Calculated properties

MgMnAu2 (Fm-3m) was studied in HSE, where its average DOS within approximately ±0.2 eV of the Fermi level equals 0.291 states/eV per atom, its spin polarisation of the electronic states near the Fermi level equals -20.81 % and its largest single-site spin moment (m_max) equals 4.535 Bohr magnetons.
The (1 0 1) surface plane of Ti4Co5Cu (P4/mmm) (8.7 Å thick) was studied in r2SCAN+rVV10 (remark: doubtful), where its average DOS within approximately ±0.2 eV of the Fermi level equals 0.551 states/eV per atom, its spin polarisation of the electronic states near the Fermi level equals 10.33 % and its largest single-site spin moment (m_max) equals 1.620 Bohr magnetons.
BiGaAs2 (R3m) (same cell size and shape as BiSbAs2) was studied in r2SCAN+rVV10, where its average DOS within approximately ±0.2 eV of the Fermi level equals 0.123 states/eV per atom.
NbTiCN (R3m) (external pressure of 7.5 GPa) was studied in rSCAN, where its average DOS within approximately ±0.2 eV of the Fermi level equals 0.328 states/eV per atom and its average v_F equals 6.628 10⁵ m/s.
Within HISS, TaIrCo4 (F-43m) (-0.75% (001) biaxial strain) (remark: doubtful: the cells may be in different spin or electronic states, so their differences needn't come from the stated change) is found to have an average DOS within approximately ±0.2 eV of the Fermi level of 0.330 states/eV per atom, a spin polarisation of the electronic states near the Fermi level of -73.14 % and a largest single-site spin moment (m_max) of 2.093 Bohr magnetons.
Within HISS, ZrPS (P4/nmm) is found to have an average DOS within approximately ±0.2 eV of the Fermi level of 0.237 states/eV per atom.
Within GGA-PBEsol, La4PtSe3 (Cmmm) is found to have an average DOS within approximately ±0.2 eV of the Fermi level of 0.657 states/eV per atom.
Al3S2 (R-3m) (same cell size and shape as Al3Se2) was studied in HSE03, where its average DOS within approximately ±0.2 eV of the Fermi level equals 0.164 states/eV per atom.
TiCrNiAl (F-43m) was studied in LDA, where its average DOS within approximately ±0.2 eV of the Fermi level equals 1.403 states/eV per atom, its average v_F equals 1.284 10⁵ m/s, its spin polarisation of the electronic states near the Fermi level equals -79.07 % and its largest single-site spin moment (m_max) equals 0.848 Bohr magnetons.
The (1 0 1) surface plane of Mg4HfAg5 (P4/mmm) (12.5 Å thick) was studied in HSE, where its average DOS within approximately ±0.2 eV of the Fermi level equals 0.373 states/eV per atom.
Ce3CrN (Pm-3m) (same cell size and shape as Ce3AlN) was studied in PBEsol+SOC, where its average DOS within approximately ±0.2 eV of the Fermi level equals 2.533 states/eV per atom, its largest single-site spin moment (m_max) equals 3.394 Bohr magnetons and its maximum magnitude of the site-projected orbital moment equals 0.212 Bohr magnetons.
Ba2N2F (C2/c) (+2% (001) biaxial strain) was studied in r2SCAN+SOC, where its average DOS within approximately ±0.2 eV of the Fermi level equals 0.364 states/eV per atom.
Within MS0, SrMgCu2Ge2 (P-3m1) is found to have an average DOS within approximately ±0.2 eV of the Fermi level of 0.400 states/eV per atom.
Within GGA-PBEsol, CaAu2Al (P63/mmc) (on the lattice of CaCu2Al) is found to have an average DOS within approximately ±0.2 eV of the Fermi level of 0.380 states/eV per atom.
ZrCoNiZn (F-43m) (uniaxial [111] strain of -0.5%) was studied in HSE, where its average DOS within approximately ±0.2 eV of the Fermi level equals 0.656 states/eV per atom, its average v_F equals 3.996 10⁵ m/s, its strain energy per atom equals 0.222 meV atom⁻¹ and its σ_uniaxial (tensile > 0) equals -1.070 GPa.
ScNiCr2O6 (R3) was studied in r²SCAN (remark: not the ground state), where its average DOS within approximately ±0.2 eV of the Fermi level equals 0.508 states/eV per atom, its spin polarisation of the electronic states near the Fermi level equals 100 % and its largest single-site spin moment (m_max) equals 2.679 Bohr magnetons.
Within optPBE-vdW, CuNiGe4 (R-3m) is found to have an average DOS within approximately ±0.2 eV of the Fermi level of 0.399 states/eV per atom.
Within HSE, Y3Tl (Pm-3m) (+0.75% (111) biaxial strain) is found to have an average DOS within approximately ±0.2 eV of the Fermi level of 1.348 states/eV per atom, an average v_F of 2.587 10⁵ m/s, a strain energy per atom of 0.686 meV atom⁻¹ and a direction-averaged in-plane stress σ_ip (positive for tension) of 0.643 GPa.
Within GGA-PBEsol, Pt4NbW3 (I4/mmm) (remark: doubtful) is found to have an average DOS within approximately ±0.2 eV of the Fermi level of 0.692 states/eV per atom.
NbO (P4/nmm) (same cell size and shape as VO) was studied in HSE, where its average DOS within approximately ±0.2 eV of the Fermi level equals 0.243 states/eV per atom and its average v_F equals 10.23 10⁵ m/s.
Within r2SCAN+D3(BJ), Zr2S3Se (Fmm2) (external pressure of 8 GPa) is found to have an average DOS within approximately ±0.2 eV of the Fermi level of 0.364 states/eV per atom.
Within AM05, SrPtAs (P6_3/mmc) is found to have an average DOS within approximately ±0.2 eV of the Fermi level of 0.639 states/eV per atom.
Ag2AuIn (P4/mmm) was studied in HSE12s, where its average DOS within approximately ±0.2 eV of the Fermi level equals 0.239 states/eV per atom and its average v_F equals 14.18 10⁵ m/s.
Within HSE, HfTa2Ge2 (P4/mbm) is found to have an average DOS within approximately ±0.2 eV of the Fermi level of 0.175 states/eV per atom.
CuInNiSn2 (P3m1) was studied in SG4, where its average DOS within approximately ±0.2 eV of the Fermi level equals 0.400 states/eV per atom.
Within r2SCAN+rVV10, Cu3NiTe4 (P-43m) (same cell size and shape as Cu3ZnTe4) is found to have an average DOS within approximately ±0.2 eV of the Fermi level of 0.622 states/eV per atom.
Within LDA, Fe8Si (I4/mmm) is found to have an average DOS within approximately ±0.2 eV of the Fermi level of 1.463 states/eV per atom and a largest single-site spin moment (m_max) of 0.001 Bohr magnetons.
Within HSE, rutile-type TaO2 is found to have an average DOS within approximately ±0.2 eV of the Fermi level of 0.246 states/eV per atom.
Within r²SCAN, SrIrGe3 (I4mm) is found to have an average DOS within approximately ±0.2 eV of the Fermi level of 0.332 states/eV per atom.
NiAgPt (Imma) (at 4.5 GPa) was studied in HSE, where its average DOS within approximately ±0.2 eV of the Fermi level equals 0.232 states/eV per atom, its spin polarisation of the electronic states near the Fermi level equals -10.58 % and its largest single-site spin moment (m_max) equals 0.934 Bohr magnetons.
Ti2N (Cmcm) was studied in OFR2, where its average DOS within approximately ±0.2 eV of the Fermi level equals 0.475 states/eV per atom.
Within GGA-PBEsol, the (100) surface of Mg4CuZn (I422) (16.4 Å film) (remark: doubtful) is found to have an average DOS within approximately ±0.2 eV of the Fermi level of 0.422 states/eV per atom.